crystal & symmetry & case & theory & remark & minimum optical phonon frequency ω$_{min}$ at the Γ point (imaginary modes negative) [1/cm] \\
\hline
Ta$_{3}$In & Pm-3n & at 6 gigapascals & DFT-PBEsol & doubtful & 70.22 \\
In2GaAlSb3As & P1 & +1% biaxial strain in the (001) plane & PET-MAD-S 1.6 (machine-learned potential) & - & 52.73 \\
LiCo2Si & Fm-3m & on the lattice of LiRh2Si & HISS & doubtful & 191.8 \\
V$_{2}$Mo$_{3}$ & R-3m & - & hybrid DFT (HSE06) & - & 212.2 \\
BaSr$_{4}$N$_{2}$Se$_{2}$ & C2/m & - & MACE-MPA-0 (machine-learned potential) & - & 22.64 \\
Bi-I & - & uniaxially strained by +3% along [1-100] & HSE12s & - & 80.42 \\
Y$_{2}$TeH$_{4}$ & R-3m & - & DFT (LDA) & - & 115.1 \\
Ta$_{10}$MoW & C2/m & biaxially strained by +0.75% in the (001) plane & PET-MAD-S 1.6 (machine-learned potential) & - & 71.86 \\
TiSiC$_{2}$ & P3m1 & - & PET-MAD-S 1.6 (machine-learned potential) & - & 235.9 \\
Cd$_{3}$Hg$_{2}$S$_{5}$ & R3m & - & Stillinger-Weber (force field) & - & 40.63 \\
AlP & P42/mnm & on the lattice of AlAs & sX-LDA & - & 77.76 \\
PtBiTe & Pmn2$_{1}$ & uniaxially strained by +0.8% along [001] & DFT-PBEsol & - & 51.80 \\